Li₂B₂ZrO₆ (space group R3̄m) by optB88-vdW -> volume of the conventional unit cell (hexagonal axes, Z = 3) 369.9 Å³, volume per atom 11.21 Å³